DFT results

[r2SCAN] Sn4Sb3 (No. 166): net moment = 0.00 μB per formula unit